Calculated properties

formula; space group; method; result
SrAgAlGa5; P4mm; PET-OMAD-S (machine-learned potential); "unit cell volume (8 atoms) 161.0 Å³; volume per atom 20.13 Å³"
Rb2PbUSe4; P2/m; r2SCAN+rVV10; "unit cell volume 257.5 Å³; number of formula units Z 1"
K2Ac2Zr3O10; I4/mmm; r²SCAN; "unit cell volume 529.4 Å³; number of formula units Z 2; volume per atom 15.57 Å³"
holmium orthoferrite (HoFeO3); -; r2SCAN0; unit cell volume (Z = 4) 219.0 Å³
SiSn; F-43m; GFN1-xTB (tight binding); "unit cell volume 219.8 Å³; number of atoms in the cell 8; volume per atom 27.48 Å³"
Rb3Pd2PtF9; P-3m1; r²SCAN; "unit cell volume 242.2 Å³; number of atoms in the cell 15"
NaSiH; P21/m; MACE-MPA-0 (machine-learned potential); "unit cell volume 102.3 Å³; number of atoms in the cell 6"
molybdenum trioxide (MoO3); P4/nmm; r2SCAN+D4; "unit cell volume 112.7 Å³; number of atoms in the cell 8"
Mg4W3TeO16; P2; r²SCAN; "unit cell volume 262.8 Å³; number of formula units Z 1"
LaSi3; Pmmn; PBEsol; unit cell volume (Z = 2) 151.9 Å³
Au3Cu3Sn2; P-6m2; r²SCAN; "unit cell volume 135.9 Å³; number of atoms in the cell 8"
Co6Pd3PtNi6; Fmm2; PBEsol; "unit cell volume 742.1 Å³; number of formula units Z 4"
alpha-sodium aluminate; R-3m; r2SCAN+D4; unit cell volume (hexagonal axes, Z = 3) 111.8 Å³
Sr2BiAlO6; C2/m; r²SCAN; unit cell volume (20 atoms) 250.6 Å³
LaLiSTe; R-3m; SevenNet-0 (machine-learned potential); "unit cell volume (hexagonal axes) 664.7 Å³; number of formula units Z 6; volume per atom 27.70 Å³"
NbAl12; Im-3; r²SCAN; "unit cell volume 443.3 Å³; number of formula units Z 2"